DFT results

Task: estimate the HSE06 with spin-orbit coupling result for zincblende InAs.
Answer: band gap by HSE06 with spin-orbit coupling 0.48 eV and inversion energy by HSE06 (negative if inverted) 0.48 eV

Task: estimate the HSE06 with spin-orbit coupling result for Pb$_2$Bi$_2$Te$_2$Se$_3$ (space group P$\bar{3}$m1).
Answer: band gap by HSE06 with spin-orbit coupling 0.40 eV, inversion energy by HSE06 (negative if inverted) -0.43 eV and topological band gap by HSE06 0.40 eV

Task: estimate the HSE06 with spin-orbit coupling result for rhombohedral Bi$_2$Te$_3$ (space group R$\bar{3}$m).
Answer: band gap by HSE06 with spin-orbit coupling 0.18 eV, inversion energy by HSE06 (negative if inverted) -0.65 eV and topological band gap by HSE06 0.18 eV

Task: estimate the HSE06 with spin-orbit coupling result for Sr$_2$AuHgGeAs (space group Pmma).
Answer: band gap by HSE06 with spin-orbit coupling 0.00 eV and inversion energy by HSE06 (negative if inverted) -0.45 eV